Calculated properties

Within r²SCAN, GdCo₃Ga₂ (P6/mmm) is found to have a total spin moment of 3.93 μB/formula unit.